DFT results

Sc9Hf2Zr (P4/mmm); r2SCAN; enthalpy of formation: 0.1 eV per atom